DFT results

crystal; space group; method; energy above hull [meV/atom]; cohesive energy [eV/atom]; density [g/cm³]; formation energy with spin-orbit coupling [eV/atom]
AuIrTe2; R-3m; r2SCAN+rVV10; 124; 4.24; 9.99; -0.100
Cs2PbV2O7; R-3m; r2SCAN meta-GGA; 27; 5.12; 4.32; -2.304